CdFeGe2As4 (space group I-4)
functional: PBEsol
cell volume V: 369.7 Å³
number of atoms in the cell: 16